C13H15NO4 (P-1)
functional: r2SCAN+rVV10 shifted to the HSE06 gap
n (λ = 589 nm, E at 23° to a): 1.53
RI at 589 nm (vibration direction 28° from b): 1.87
refractive index at 23° from [001] at a wavelength of 589 nm: 1.94

Ir3Ag2Te9 (Cmcm)
functional: r2SCAN
volume: 26 Å3/atom